Simulation summary

MGGAC predicts that NaLiCdO2 in C2/m, monoclinic has a theoretical bandgap energy of 1.69 eV.
HSE predicts that CaPb4Te5 in I4/mmm has a theoretical bandgap energy of 1.42 eV.
r2SCAN+rVV10 predicts that olivine-type CaYGaO4 in Pnma, orthorhombic has a theoretical bandgap energy of 4.26 eV.
r2SCAN+rVV10 predicts that Cu2GaAlS4 in I-4, tetragonal has a theoretical bandgap energy of 1.73 eV.
HSE gives TiV2Se6 in C2/m a theoretical bandgap energy of 0.00 eV.
HSE predicts that PbAuO2 in P-1, triclinic has a theoretical bandgap energy of 1.28 eV.
HSE gives Co3PtN in Pm-3m, cubic ((001)-plane biaxial strain: -2%) a theoretical bandgap energy of 0.00 eV.
HSE predicts that cubic Na3Sb has a theoretical bandgap energy of 1.15 eV. Experimentally, Na3Sb (hexagonal, P63/mmc) has a band gap of 1.1 eV (n-type photocathode).
HSE gives Na2CaSnTe4 in P2/m, monoclinic a theoretical bandgap energy of 0.00 eV.
DD-r2SCANH with spin-orbit coupling gives IrSiSe in P21/c, monoclinic a theoretical bandgap energy of 1.50 eV.
WC gives Co2NiCu in P4mm a theoretical bandgap energy of 0.00 eV.
HSE gives Cd3Sn3Se4Te2 in C2/m, monoclinic a theoretical bandgap energy of 0.00 eV.